First-principles data

PET-OMat-S (machine-learned potential) gives shandite-type Ni3Sn2S2 a cell volume V (hexagonal axes) of 349.5 Å³, a number of atoms in the cell of 21 and a volume per atom of 16.64 Å³.
MS-B86bl predicts that Ti3MoSi2 (Fmm2) has a cell volume V (Z = 4) of 363.7 Å³.
r2SCAN predicts that Sr3Pt2 (R-3) has a cell volume V (hexagonal axes, Z = 9) of 1339 Å³ and a volume per atom of 29.75 Å³.
MACE-MPA-0 (machine-learned potential) predicts that TiNb2Mn (Immm) has a cell volume V (Z = 2) of 126.8 Å³.
r2SCAN gives CoCu2Sn4 (C2/m) a cell volume V of 261.3 Å³, a number of formula units Z of 2 and a volume per atom of 18.67 Å³.
r2SCAN predicts that Ba3Ca4H12BrCl (I4mm) has a cell volume V (42 atoms) of 743.8 Å³.
PBE predicts that InGaAlAs3 (P3m1) has a cell volume V (6 atoms) of 154.5 Å³.
r²SCAN+rVV10 predicts that Nd2TeS2 (P-3m1) has a cell volume V of 143.8 Å³ and a number of formula units Z of 1.
r2SCAN gives Sc2BS (R-3m) a cell volume V (hexagonal axes, 12 atoms) of 196.6 Å³.
r2SCAN predicts that In3Al2P2As3 (R3m) has a cell volume V (hexagonal axes) of 752.3 Å³ and a number of atoms in the cell of 30.
PBE predicts that KY2CuSe4 (Cmcm) has a cell volume V (32 atoms) of 833.0 Å³ and a volume per atom of 26.03 Å³.
PBEsol gives Nb2C (P-3m1) a cell volume V (3 atoms) of 41.44 Å³.
PET-OMAD-S (machine-learned potential) gives Y4Lu2WO12 (P-1) a cell volume V (Z = 1) of 250.0 Å³.
vdW-DF3-opt2 predicts that YAG (Y3Al5O12) (Ia-3d) has a cell volume V of 1744 Å³, a number of formula units Z of 8 and a volume per atom of 10.90 Å³.
PBEsol predicts that CoRhAs (Pnma) has a cell volume V (Z = 4) of 154.0 Å³.
r²SCAN+rVV10 gives Al(HPO4)(H2PO4)·4H2O (P21) a cell volume V (Z = 2) of 428.0 Å³.